* AuInSi2Te6 in C2/c: r2SCAN+rVV10 theoretical hydrostatic deformation potential of the lowest direct gap (dE/d ln V) -0.08 eV, hydrostatic bulk modulus 19.3 GPa
* In2CrTiF8 in P-1: r2SCAN+U+rVV10 theoretical hydrostatic deformation potential of the lowest direct gap (dE/d ln V) 6.22 eV, volume dependence of the magnetic moment, ∂ln m/∂ln V 0.01, hydrostatic bulk modulus 41.4 GPa
* Ba<sub>2</sub>SiSe<sub>2</sub>S<sub>2</sub> in P2<sub>1</sub>/m, #11: r2SCAN+rVV10 theoretical hydrostatic deformation potential of the lowest direct gap (dE/d ln V) -1.12 eV, hydrostatic bulk modulus 34.3 GPa
* AgBi<sub>2</sub>RuO<sub>6</sub> in R3, #146: r2SCAN meta-GGA theoretical hydrostatic deformation potential of the lowest direct gap (dE/d ln V) 1.35 eV, volume dependence of the magnetic moment, ∂ln m/∂ln V 0.20, hydrostatic bulk modulus 66.4 GPa
* Cs<sub>4</sub>Mn<sub>3</sub>Cl<sub>10</sub> in I4/mmm, #139: r2SCAN+U+rVV10 theoretical hydrostatic deformation potential of the lowest direct gap (dE/d ln V) -0.19 eV, volume dependence of the magnetic moment, ∂ln m/∂ln V 0.09, hydrostatic bulk modulus 30.2 GPa
* CuAlGeS<sub>4</sub> in I-4, #82: r2SCAN meta-GGA theoretical hydrostatic deformation potential of the lowest direct gap (dE/d ln V) -3.30 eV, hydrostatic bulk modulus 52.9 GPa